Simulation summary

With MACE-MPA-0 (machine-learned potential), we obtain for TaWRu3Co3 [P4mm] a VRH shear modulus G of 128.7 GPa, a VRH Young's modulus of 333.7 GPa, an elastic tensor component C11 of 384.3 GPa, an elastic tensor component C12 of 201.7 GPa, an elastic tensor component C13 of 215.9 GPa and an elastic tensor component C33 of 425.2 GPa.
Calculations on Zn2SSe [P3m1] with DFT (PBEsol) yield a VRH shear modulus G of 30.61 GPa, a VRH Young's modulus of 80.39 GPa, an elastic tensor component C11 of 114.8 GPa, an elastic tensor component C12 of 54.55 GPa and an elastic tensor component C13 of 42.46 GPa.
With PET-OMat-S (machine-learned potential), we obtain for Sc2InYN4 [Cmmm] a VRH shear modulus G of 107.9 GPa, a VRH Young's modulus of 266.4 GPa, a Hill-averaged Poisson ratio of 0.235, a vL (polycrystal) of 7.393 km/s, a speed of sound (shear waves, polycrystal) of 4.351 km/s and a Debye temperature ΘD from the average sound velocity of 614.7 K.
With BLYP, we obtain for delafossite ScCuO2 [R-3m, no. 166] a VRH shear modulus G of 45.34 GPa, a VRH Young's modulus of 121.3 GPa, an elastic tensor component C11 of 192.7 GPa, an elastic tensor component C12 of 59.67 GPa and an elastic tensor component C13 of 82.15 GPa.
Calculations on LaGeSi [P63/mmc, no. 194] with PET-OMAD-S (machine-learned potential) yield a VRH shear modulus G of 30.26 GPa, a VRH Young's modulus of 79.74 GPa, an elastic tensor component C11 of 105.8 GPa, an elastic tensor component C12 of 72.06 GPa, an elastic tensor component C13 of 46.44 GPa and an elastic tensor component C33 of 115.9 GPa.
With PET-OMAD-S (machine-learned potential), we obtain for WC-type MoP (at 8 GPa) a VRH shear modulus G of 127.0 GPa, a VRH Young's modulus of 326.9 GPa, an elastic tensor component C11 of 350.7 GPa, an elastic tensor component C12 of 157.7 GPa, an elastic tensor component C13 of 215.9 GPa and an elastic tensor component C33 of 484.1 GPa.
With revPBE, we obtain for rock salt MgSe [Fm-3m, no. 225] a VRH shear modulus G of 39.25 GPa, a VRH Young's modulus of 95.88 GPa, an elastic tensor component C11 of 106.1 GPa, an elastic tensor component C12 of 32.97 GPa and an elastic tensor component C44 of 41.14 GPa.
Calculations on bismuth gold oxide (BiAuO3) [Ama2, no. 40] with SevenNet-l3i5 (machine-learned potential) yield a VRH shear modulus G of 26.69 GPa and a VRH Young's modulus of 69.77 GPa.
Calculations on CaCN2 [R-3m, no. 166] with DFT (PBEsol) yield a VRH shear modulus G of 19.58 GPa, a VRH Young's modulus of 54.03 GPa, an elastic tensor component C11 of 103.0 GPa, an elastic tensor component C12 of 38.46 GPa and an elastic tensor component C13 of 56.80 GPa.
With MACE-MPA-0+D3(BJ) (machine-learned potential), we obtain for Al3BN2P2 [P-4m2, no. 115] a VRH shear modulus G of 71.70 GPa, a VRH Young's modulus of 182.5 GPa, an elastic tensor component C11 of 228.3 GPa, an elastic tensor component C12 of 58.54 GPa, an elastic tensor component C13 of 107.4 GPa and an elastic tensor component C33 of 203.6 GPa.
Calculations on copper lanthanum aluminum oxide (Cu3LaAl2O6) [C2/m, no. 12] with SevenNet-l3i5 (machine-learned potential) yield a VRH shear modulus G of 54.38 GPa, a VRH Young's modulus of 143.9 GPa, a maximum zone-centre vibrational frequency of the computational cell of 735.1 cm^-1, a Hill-averaged Poisson ratio of 0.323, a vL (polycrystal) of 6.234 km/s and a speed of sound (shear waves, polycrystal) of 3.184 km/s.
With DFT (PBEsol), we obtain for cubic BaCl2 a VRH shear modulus G of 12.94 GPa, a VRH Young's modulus of 34.41 GPa, an elastic tensor component C11 of 56.19 GPa, an elastic tensor component C12 of 22.42 GPa and an elastic tensor component C44 of 10.82 GPa.
Calculations on W3GeSi5 [Cm] with PET-MAD-S 1.6 (machine-learned potential) yield a VRH shear modulus G of 167.2 GPa and a VRH Young's modulus of 391.0 GPa.
Calculations on sodium magnesium arsenide (NaMgAs) [P4/nmm, no. 129] with DFT (PBEsol) yield a VRH shear modulus G of 21.19 GPa, a VRH Young's modulus of 53.00 GPa, an elastic tensor component C11 of 79.13 GPa, an elastic tensor component C12 of 6.82 GPa and an elastic tensor component C13 of 20.11 GPa.
Calculations on BaMg2 intermetallic [P63/mmc, no. 194] with PET-OMAD-S (machine-learned potential) yield a VRH shear modulus G of 10.33 GPa, a VRH Young's modulus of 26.54 GPa, an elastic tensor component C11 of 33.77 GPa, an elastic tensor component C12 of 13.98 GPa, an elastic tensor component C13 of 13.72 GPa and an elastic tensor component C33 of 34.86 GPa.
Calculations on GaB2N2P [I-4m2, no. 119] with MACE-MPA-0 (machine-learned potential) yield a VRH shear modulus G of 90.80 GPa, a VRH Young's modulus of 230.9 GPa, an elastic tensor component C11 of 312.5 GPa, an elastic tensor component C12 of 26.70 GPa, an elastic tensor component C13 of 148.8 GPa and an elastic tensor component C33 of 260.2 GPa.